Simulation summary

PBEsol, quasi-harmonic to first order gives Zr3P [Pnma] an average linear thermal expansion coefficient at 300 K (PBEsol) of 7.3 ppm/K, a mean linear CTE (300–1000 K, PBEsol) of 7.8 ppm/K, a GGA-PBEsol mean Grüneisen coefficient at 300 K of 1.38 and a PBEsol thermal pressure coefficient at 300 K of 2.80 MPa/K.